DFT results

orthorhombic Cu3Pd4O8 (space group Immm)
functional: r2SCAN
magnetization M: 0.06 Bohr magnetons per atom

CsCu2I3 (space group Cmcm)
functional: PBE
magnetization M: 0.00 Bohr magnetons per atom

hexagonal Li8B7 (space group P-6m2)
functional: PBE
V/N: 10.1 Å^3/atom

orthorhombic GeSiO4 (space group Cmmm), under uniaxial strain of +2.4% in the [001] direction
functional: MACE-MPA-0 (machine-learned potential)
lowest optical phonon frequency at Γ (imaginary shown as negative): 197.3 cm^-1

rhombohedral C (space group R-3m), two-dimensional crystal, 4L
functional: rev-vdW-DF2
cleavage energy: 0.40 J m⁻²

cubic BaZrS3 (space group Pm-3m)
functional: r2SCAN+rVV10
magnetization M: 0.00 Bohr magnetons per atom

Ni4GeSi3 (space group R3)
functional: PBEsol
remark: without LO-TO splitting
maximum zone-center phonon frequency (no LO-TO splitting): 373 cm^-1

rhombohedral LiOsO3 (space group R-3)
functional: r2SCAN
maximum local magnetic moment: 1.41 μ_B
saturation magnetic polarisation Js: 0.65 T

Cr2VO7 (space group P-1)
functional: r2SCAN+U
ΔEf: -2.06 eV/atom

antifluorite Li2Te (space group Fm-3m)
functional: PBEsol
theoretical lowest direct bandgap: 3.142 eV

rhombohedral NiMn3Fe4O12 (space group R32)
functional: r2SCAN+U
ΔEf: -1.72 eV/atom

cubic AcN (space group Fm-3m)
functional: HSE06
theoretical minimum direct band gap: 0.51 eV